Crystal & Space group & Theory & Result \\
\hline
calcium manganese diphosphate (CaMnP₂O₇) & P1̄ & r2SCAN+U & hole mass (at 10° from [11−1]) 26 m_e; hole mass (at 26° from [1−11]) 43 m_e \\
LiMnO(AsO4) & P-1 & r2SCAN+U & hole mass (at 4° from c) 1.6 m_e; hole mass (at 13° from the normal to the ac plane) 18 m_e; hole mass (at 10° from the normal to the bc plane) 35 m_e \\
VPS₄ & C2/m & r2SCAN+rVV10 & hole mass (along b) 0.077 m_e; hole mass (at 10° from c) 0.72 m_e; hole mass (at 10° from the normal to the bc plane) 5.2 m_e \\
YAg2ScSe4 & P2/m & r²SCAN & hole mass (along b) 0.25 m_e; hole mass (at 13° from [101]) 0.40 m_e; hole mass (at 14° from [10−1]) 0.94 m_e \\
silicon monoarsenide (SiAs) & R3̄m & r2SCAN+rVV10 & hole mass (in the ab plane) 0.84 m_e; hole mass (along c) 0.14 m_e \\
C₁₀H₆N₂O₂ & P1̄ & r2SCAN+rVV10 & hole mass (at 17° from [11−1]) 0.98 m_e; hole mass (at 24° from [1−11]) 4.5 m_e; hole mass (at 19° from [1−1−1]) 5.8 m_e \\
RbNaNpCl5 & C2/c & r2SCAN+rVV10 & hole mass (at 8° from c) 4.8 m_e; hole mass (at 8° from the normal to the bc plane) 20 m_e \\
CsAgCo₂Cl₈ & P1 & r2SCAN+U+rVV10 & hole mass (at 15° from b) 7.1 m_e; hole mass (at 8° from [11−1]) 9.3 m_e; hole mass (at 30° from [111]) 19 m_e \\